Simulation summary

r²SCAN+rVV10 predicts that CsTl3In2Cl6 in C2/m has a density of states effective mass for electrons of 0.99 m_0, an effective conduction band density of states (300 K) of 2.5e+19 cm^-3, a spacing of the two lowest CBs of 0.46 eV, a mh of 1.2 m_0, a hole DOS mass mdh of 2.6 m_0 and a hole effective density of states (Nv) at 300 K of 1.1e+20 cm^-3.

DFT-r2SCAN gives Ti3Ta3Pt2 in R32 an abs. cross section per particle volume (small sphere in water, 400–700 nm) of 12 μm²/μm³ and an abs. cross section per particle volume (small sphere in water, 700–1350 nm) of 2.8 μm²/μm³.

r²SCAN+rVV10 gives C14H18Cl4 in P21/c a m* of holes at 4° from the a-axis of 9.1 m_0 and a b-axis hole effective mass of 21 m_0.

DFT-r2SCAN gives Ca3Pd2Zn in Pnma a calculated E_gap of 0.0 eV.

DFT-r2SCAN predicts that Y5Zn2Sn in I4/mcm has a N(EF) of 0.55 per eV per atom.

DFT-r2SCAN gives SrMg9Au2 in I41/amd an optical reflectivity R at 450 nm of 72 %, an optical reflectivity R at 550 nm of 74 %, an optical reflectivity R at 633 nm of 76 % and an optical reflectivity R at 650 nm of 77 %.

DFT-r2SCAN predicts that In2GaF5 in P4/mmm has an electric field gradient Vzz at In of 2.26 ×10²¹ V/m², a quadrupole asymmetry parameter for indium of 0.31, an absolute value of the nuclear quadrupole coupling constant of indium of 42.2 MHz, a max. NQR freq. (In) of 6.98 MHz, an electric field gradient Vzz at Ga of 7.82 ×10²¹ V/m² and a quadrupole asymmetry parameter for gallium of 0.00.

DFT (LDA) predicts that a slab model of the (100) surface of CaPd4In2 (approximately 12 Å thick, indexed in the unit cell of the ordered structure) has an electron work function of 3.8 eV.

r²SCAN with HSE06 band edges predicts that the point defect Tm_Ba in BaGeO3 in P212121 (in the growth environment that most promotes this defect) has a formation energy with the Fermi level at midgap of 0.61 eV.

DFT-r2SCAN gives Hf2N2Se in Immm a density of 8.886 g/cm3, a mean nearest-neighbor separation of 2.249 Å, a unit-cell edge length a of 3.565 Å, a b-axis lattice constant of 4.106 Å, a unit-cell parameter c of 11.85 Å and a shortest interatomic distance involving Hf of 2.121 Å.

Measurements on Cu8SiS6 (Pmn21) find a density of 5.05 g/cm³ (orthorhombic, directly measured density). DFT-r2SCAN gives argyrodite Cu8SiS6 an energy above the hull (EAH) of 48 meV/atom, an E_coh of 3.90 eV per atom and a density of 5.24 g/cm3.

r²SCAN+rVV10 with HSE06 band edges predicts that the AlB2-type YSi2(11-20)/trigonal BaMg2As2(0001) contact (remark: this method failed a lab check: a barrier's change between two metals on one substrate) has an Ec − EF at the interface of 0.71 eV and an EF − Ev at the interface of 0.87 eV.